| formula | space group | theory | result |
|---|---|---|---|
| CuZn₂GaTe₄ | No. 121 | DFT-HSE06 | unit cell volume (16 atoms) 453.3 Å³ |
| LaMn7O12 | Im-3 | PET-OMat-S (machine-learned potential) | unit cell volume 434.9 Å³; number of atoms in the cell 40 |
| SnSi3 | P-4m2 | DFT-r2SCAN | unit cell volume 187.3 Å³; number of formula units Z 2 |
| Zr4CN | I41md | DFT-r2SCAN | unit cell volume 399.8 Å³; number of atoms in the cell 24 |
| ZnBeSe₂ | No. 122 | DFT-r2SCAN | unit cell volume 316.6 Å³; number of formula units Z 4 |
| YGa₂₈Al₃O₄₈ | No. 1 | r²SCANh | unit cell volume 836.0 Å³; number of formula units Z 1 |
| Mo3Ir | P-6m2 | DFT-PBEsol | unit cell volume (Z = 1) 60.32 Å³ |
| NaTi₂BiO₆ | No. 146 | TM | unit cell volume (hexagonal axes, 30 atoms) 352.1 Å³; volume per atom 11.74 Å³ |
| Li2SO4·H2O | P21 | DFT-r2SCAN | unit cell volume 205.2 Å³; number of formula units Z 2; volume per atom 10.26 Å³ |
| Li₂PdGa | No. 216 | DFT (LDA) | unit cell volume (16 atoms) 210.4 Å³ |
| Si₃Sb₄ | No. 227 | DFT-PBEsol | unit cell volume 1441 Å³; number of formula units Z 8; volume per atom 25.73 Å³ |
| In₂B₃P₂Sb₃ | No. 44 | DFT-r2SCAN | unit cell volume (20 atoms) 439.2 Å³ |
| Ag3Bi2SbTe6 | P-3m1 | DFT-PBE | unit cell volume 353.6 Å³; number of atoms in the cell 12 |
| Ga2Al2P3Sb | R3m | mBEEF | unit cell volume (hexagonal axes) 539.5 Å³; number of formula units Z 3; volume per atom 22.48 Å³ |
| MgPt₅P | No. 123 | DFT-r2SCAN | unit cell volume (7 atoms) 106.4 Å³; volume per atom 15.19 Å³ |
| TaCu3 | P4/mmm | TM | unit cell volume 53.28 Å³; number of atoms in the cell 4 |
| ordered Mg₀.₅Hg₀.₅S | No. 26 | SevenNet-0 (machine-learned potential) | unit cell volume 201.0 Å³; number of atoms in the cell 8 |
| CdHgSSe | P3m1 | DFT (LDA) | unit cell volume 103.3 Å³; number of atoms in the cell 4 |
| Ni4SnSi3 | Pm | DFT-r2SCAN | unit cell volume (8 atoms) 105.0 Å³ |
| ThAl | Cmcm | DFT (LDA) | unit cell volume (Z = 4) 203.2 Å³ |
| ZrIrSn | No. 190 | vdW-DF-cx | unit cell volume 339.7 Å³; number of atoms in the cell 18; volume per atom 18.87 Å³ |
| Ba3Al4O9 | R-3m | DFT-r2SCAN | unit cell volume (hexagonal axes, 48 atoms) 567.8 Å³ |
| K₂PrZr(PO₄)₃ | No. 198 | DFT-r2SCAN | unit cell volume 1166 Å³; number of atoms in the cell 76 |
| Tl2Sr2Se3 | R-3m | DFT-PBE | unit cell volume (hexagonal axes, 21 atoms) 695.7 Å³ |